{"formula": "Mo3Si on Si(110), with segregated Bi", "xc": "DFT-r2SCAN", "interfacial energy [J/m2]": 1.44}
{"formula": "V2C deposited on H-terminated diamond(111)", "xc": "DFT-r2SCAN", "interfacial energy [J/m2]": 2.45}
{"formula": "Mg deposited on diamond(111)", "xc": "DFT-r2SCAN", "interfacial energy [J/m2]": 2.80}
{"formula": "Li deposited on GaSb(110)", "xc": "DFT-r2SCAN", "interfacial energy [J/m2]": -2.49}